| crystal | symmetry | functional | result |
|---|---|---|---|
| K2Zr(NH2)6 | R-3c | r2SCAN meta-GGA | electron density-of-states effective mass 1.2 mₑ; effective DOS Nc (T = 300 K) 3.2e+19 per cm³; energy separation to the next conduction band 0.01 eV; hole effective mass mh* 2.1 mₑ; valence band DOS mass 2.2 mₑ; effective density of states at the valence band edge at 300 K 8.1e+19 per cm³ |
| Al2Ga2La | I4/mmm | r2SCAN meta-GGA | elastic constant C11 117 GPa; elastic constant C12 58.9 GPa; elastic constant C13 57.8 GPa; elastic constant C33 119 GPa; elastic constant C44 37.1 GPa; elastic constant C66 55.6 GPa |
| Ca5B3O9F | Cm | RPBE | calculated minimum vertical gap between the valence and conduction bands 4.33 eV |
| AlMoHf | Imma | r2SCAN meta-GGA | ρλ product along the least favorable axis 13.0 ×10⁻¹⁶ Ω m² |